Computed values

Er2CuB4O10 in P21/c, 600 K | r2SCAN | lattice thermal conductivity: 4.3 W m-1 K-1 | lattice thermal conductivity κ_pure of isotopically pure material: 4.4 W m-1 K-1 | lattice thermal conductivity at a grain size of 100 nm: 3.4 W m-1 K-1 | thermal diffusivity of the lattice: 1.1 mm²/s | volumetric heat capacity at constant volume: 3.92 MJ/(m³ K) | heat-capacity-weighted anharmonic phonon linewidth as a percentage of frequency: 2.6
NbO(PO4) in P4/n, at 600 K | r2SCAN | a-axis phonon thermal conductivity κph: 5.2 W m-1 K-1 | b-axis lattice thermal conductivity: 5.2 W m-1 K-1 | lattice part of the thermal conductivity along c: 3.7 W m-1 K-1
RbMnSb in P4/nmm, 300 K | r2SCAN+rVV10 | lattice thermal conductivity: 3.4 W m-1 K-1 | lattice thermal conductivity κ_pure of isotopically pure material: 3.4 W m-1 K-1 | lattice thermal conductivity at a grain size of 100 nm: 2.4 W m-1 K-1 | thermal diffusivity of the lattice: 2.6 mm²/s | volumetric heat capacity at constant volume: 1.30 MJ/(m³ K) | heat-capacity-weighted anharmonic phonon linewidth as a percentage of frequency: 1.3
SrLaGaO4 (strontium lanthanum gallate) in I4mm, 300 K | r2SCAN | lattice thermal conductivity: 4.1 W m-1 K-1 | lattice thermal conductivity κ_pure of isotopically pure material: 4.1 W m-1 K-1 | lattice thermal conductivity at a grain size of 100 nm: 2.8 W m-1 K-1 | thermal diffusivity of the lattice: 1.6 mm²/s | volumetric heat capacity at constant volume: 2.59 MJ/(m³ K) | heat-capacity-weighted anharmonic phonon linewidth as a percentage of frequency: 5.2